Computed values

Compound; Space group; Method; Remark; Net moment [μB per formula unit]
C12H16Cl2CuN4O2; P-1; r2SCAN+D3(BJ); other calculations of this phase find no net moment; 1.00
tetragonal Heusler Pt2MnGa; -; GGA-PBE; -; 4.15
BiFeO2F2; C2/c; r²SCAN; -; 0.00
Li2SiF6; P321; r2SCAN+rVV10; -; 0.00